crystal & symmetry & system & theory & result \\
\hline
Cu3Au-type MnPt3 & - & - & r2SCAN+DMFT at 600 K with a fixed double counting & proportion of states on the magnetic ions at the poorer edge of the DMFT band gap, defined as 0 if the gap is absent or set by a broad band 0.00 % \\
hexagonal Co3Ge & P6_3/mmc & double counting: fixed, bands: r2scan, kelvin: 600 & r2SCAN+DMFT at 600 K with a fixed double counting & proportion of states on the magnetic ions at the poorer edge of the DMFT band gap, defined as 0 if the gap is absent or set by a broad band 0.00 % \\
orthorhombic RhGa3 & Cmcm & - & r2SCAN+DMFT at 600 K with a fixed double counting & proportion of states on the magnetic ions at the poorer edge of the DMFT band gap, defined as 0 if the gap is absent or set by a broad band 0.00 % \\
tetragonal CoPd3S4 & P4_2/m & double counting: fixed, bands: pbesol, kelvin: 600 & PBEsol+DMFT at 600 K with a fixed double counting & proportion of states on the magnetic ions at the poorer edge of the DMFT band gap, defined as 0 if the gap is absent or set by a broad band 27 % \\
cubic Hf3Ti4Fe16Cu & P-43m & double counting: fixed, bands: r2scan, kelvin: 600 & r2SCAN+DMFT at 600 K with a fixed double counting & proportion of states on the magnetic ions at the poorer edge of the DMFT band gap, defined as 0 if the gap is absent or set by a broad band 0.00 % \\
FeAl6Sn2 & P-62m & - & r2SCAN+DMFT at 600 K with a fixed double counting & proportion of states on the magnetic ions at the poorer edge of the DMFT band gap, defined as 0 if the gap is absent or set by a broad band 0.00 %; mean long-time local moment on iron in dynamical mean-field theory 0.04 μ_B \\
hexagonal MnCu4In & P6_3mc & double counting: following, bands: r2scan, kelvin: 600 & r2SCAN+DMFT at 600 K & proportion of states on the magnetic ions at the poorer edge of the DMFT band gap, defined as 0 if the gap is absent or set by a broad band 0.00 % \\
Li2CoSn5 & I-42d & double counting: fixed, bands: pbesol, kelvin: 600 & PBEsol+DMFT at 600 K with a fixed double counting & proportion of states on the magnetic ions at the poorer edge of the DMFT band gap, defined as 0 if the gap is absent or set by a broad band 0.00 % \\
orthorhombic ReCoB & Pnma & double counting: fixed, bands: r2scan, kelvin: 600 & r2SCAN+DMFT at 600 K with a fixed double counting & proportion of states on the magnetic ions at the poorer edge of the DMFT band gap, defined as 0 if the gap is absent or set by a broad band 0.00 % \\
tetragonal Ni2Pd2PtAg & P4/mmm & double counting: fixed, bands: pbesol, kelvin: 600 & PBEsol+DMFT at 600 K with a fixed double counting & proportion of states on the magnetic ions at the poorer edge of the DMFT band gap, defined as 0 if the gap is absent or set by a broad band 0.00 % \\
NbCo2 & I4/mmm & double counting: fixed, bands: r2scan, kelvin: 300 & r2SCAN+DMFT at 300 K with a fixed double counting & proportion of states on the magnetic ions at the poorer edge of the DMFT band gap, defined as 0 if the gap is absent or set by a broad band 0.00 % \\
cubic strontium manganite & - & - & PBEsol+DMFT at 600 K & proportion of states on the magnetic ions at the poorer edge of the DMFT band gap, defined as 0 if the gap is absent or set by a broad band 61 % \\
cubic Hf6Co16Si7 & Fm-3m & - & PBEsol+DMFT at 600 K with a fixed double counting & proportion of states on the magnetic ions at the poorer edge of the DMFT band gap, defined as 0 if the gap is absent or set by a broad band 0.00 %; mean long-time local moment on cobalt in dynamical mean-field theory 0.23 μ_B \\
tetragonal iron mononitride & P4_2/mmc & double counting: following, kelvin: 600 & r2SCAN+DMFT at 600 K & proportion of states on the magnetic ions at the poorer edge of the DMFT band gap, defined as 0 if the gap is absent or set by a broad band 0.00 % \\
tetragonal Fe5Co4 & I4/mmm & - & PBEsol+DMFT at 600 K with a fixed double counting & proportion of states on the magnetic ions at the poorer edge of the DMFT band gap, defined as 0 if the gap is absent or set by a broad band 0.00 %; mean long-time local moment on iron in dynamical mean-field theory 2.13 μ_B \\
tetragonal GaMo2O6 & P4_2/mnm & double counting: following, bands: r2scan, kelvin: 600 & r2SCAN+DMFT at 600 K & proportion of states on the magnetic ions at the poorer edge of the DMFT band gap, defined as 0 if the gap is absent or set by a broad band 0.00 % \\
CsFeMoO5 & P21 & double counting: following, kelvin: 600 & r2SCAN+DMFT at 600 K & proportion of states on the magnetic ions at the poorer edge of the DMFT band gap, defined as 0 if the gap is absent or set by a broad band 4 % \\
tetragonal VGa & P4/mmm & double counting: fixed, bands: r2scan, kelvin: 600 & r2SCAN+DMFT at 600 K with a fixed double counting & proportion of states on the magnetic ions at the poorer edge of the DMFT band gap, defined as 0 if the gap is absent or set by a broad band 0.00 % \\
filled skutterudite CeRu4P12 & - & - & r2SCAN+DMFT at 600 K with a fixed double counting and no 4f levels on trivalent Ce & proportion of states on the magnetic ions at the poorer edge of the DMFT band gap, defined as 0 if the gap is absent or set by a broad band 0.00 % \\
tetragonal MgMnGe & P4/nmm & - & PBEsol+DMFT at 600 K with a fixed double counting & proportion of states on the magnetic ions at the poorer edge of the DMFT band gap, defined as 0 if the gap is absent or set by a broad band 0.00 % \\
monoclinic Nb4VTe4 & P2/m & double counting: fixed, bands: r2scan, kelvin: 600 & r2SCAN+DMFT at 600 K with a fixed double counting & proportion of states on the magnetic ions at the poorer edge of the DMFT band gap, defined as 0 if the gap is absent or set by a broad band 0.00 % \\
rhombohedral Hg6TiV2S6 & R-3 & double counting: fixed, bands: r2scan, kelvin: 600 & r2SCAN+DMFT at 600 K with a fixed double counting & proportion of states on the magnetic ions at the poorer edge of the DMFT band gap, defined as 0 if the gap is absent or set by a broad band 0.00 % \\
tetragonal HfNbMn4Al2 & P4/mmm & double counting: fixed, bands: r2scan, kelvin: 600 & r2SCAN+DMFT at 600 K with a fixed double counting & proportion of states on the magnetic ions at the poorer edge of the DMFT band gap, defined as 0 if the gap is absent or set by a broad band 0.00 % \\
cubic Ag3MoTe4 & P-43m & double counting: fixed, kelvin: 600 & PBEsol+DMFT at 600 K with a fixed double counting & proportion of states on the magnetic ions at the poorer edge of the DMFT band gap, defined as 0 if the gap is absent or set by a broad band 0.00 % \\